First-principles data

Al₉Cu₃Ca₂ in C2/c | DFT (r2SCAN) | hull distance 90 meV atom⁻¹ | cohesive energy Ec 3.67 eV/atom | density of states at the Fermi energy 0.38 per eV per atom | unrenormalized Sommerfeld coefficient γ0 12.6 mJ/(mol K²) | mass per unit volume 3.62 g cm⁻³